{"compound": "P4/nmm SnO(001) on Amm2 SrNb6O16(010)", "method": "r2SCAN+rVV10 with HSE06 band edges", "band offset VBM(SnO) − VBM(SrNb6O16) [eV]": 2.72, "band offset CBM(SnO) − CBM(SrNb6O16) [eV]": -0.18}
{"compound": "F-43m BP(110)/P42/mnm MgF2(110) heterointerface", "method": "r2SCAN+rVV10 with HSE06 band edges", "band offset VBM(BP) − VBM(MgF2) [eV]": 6.05, "band offset CBM(BP) − CBM(MgF2) [eV]": -1.63}
{"compound": "Fm-3m Ar(111)/6H SiC(0001)B heterointerface", "method": "r2SCAN+rVV10 with HSE06 band edges", "band offset VBM(Ar) − VBM(SiC) [eV]": -5.26, "band offset CBM(Ar) − CBM(SiC) [eV]": 2.24}
{"compound": "I-42d CdSiAs2(110)/I-42d AgInS2(110) heterointerface", "method": "DFT-HSE06", "remark": "not checked against measurements", "band offset VBM(CdSiAs2) − VBM(AgInS2) [eV]": 0.72, "band offset CBM(CdSiAs2) − CBM(AgInS2) [eV]": 0.73}
{"compound": "F-43m CuBr(110)/I-42d MgSiAs2(110) heterointerface", "method": "DFT-HSE06", "remark": "this method missed its lab check", "band offset VBM(CuBr) − VBM(MgSiAs2) [eV]": 0.52, "band offset CBM(CuBr) − CBM(MgSiAs2) [eV]": 0.95}
{"compound": "P21/c La2SiO5(010) on R3m MoS2(0001)", "method": "r2SCAN+rVV10 with HSE06 band edges", "band offset VBM(La2SiO5) − VBM(MoS2) [eV]": -1.33, "band offset CBM(La2SiO5) − CBM(MoS2) [eV]": 3.50}
{"compound": "Pmc21 InGaN2(010) [wurtzite (10-10)] on R-3 MnTiO3(01-12)", "method": "r2SCAN+rVV10 with HSE06 band edges", "band offset VBM(InGaN2) − VBM(MnTiO3) [eV]": -0.22, "band offset CBM(InGaN2) − CBM(MnTiO3) [eV]": -1.99}
{"compound": "R-3m B6P(01-12)/Imma MgB7(001) heterointerface", "method": "r2SCAN+rVV10 with HSE06 band edges", "band offset VBM(B6P) − VBM(MgB7) [eV]": -1.04, "band offset CBM(B6P) − CBM(MgB7) [eV]": 0.01}
{"compound": "P42/mnm CoF2(100)/Fm-3m KH(110) heterointerface", "method": "r2SCAN+rVV10 with HSE06 band edges", "band offset VBM(CoF2) − VBM(KH) [eV]": -0.91, "band offset CBM(CoF2) − CBM(KH) [eV]": -0.45}
{"compound": "P63mc CdS(10-10)/Pnma SrH2(100) heterointerface", "method": "r2SCAN+rVV10 with HSE06 band edges", "band offset VBM(CdS) − VBM(SrH2) [eV]": -0.07, "band offset CBM(CdS) − CBM(SrH2) [eV]": -2.09}
{"compound": "Pa-3 RuS2(100)/P4/nmm BiOBr(001) heterointerface", "method": "r2SCAN+rVV10 with HSE06 band edges", "band offset VBM(RuS2) − VBM(BiOBr) [eV]": 1.96}
{"compound": "P42/mnm GeO2(100)/P63/mmc BaAgP(10-10) heterointerface", "method": "r2SCAN+rVV10 with HSE06 band edges", "band offset VBM(GeO2) − VBM(BaAgP) [eV]": -3.69, "band offset CBM(GeO2) − CBM(BaAgP) [eV]": -0.68}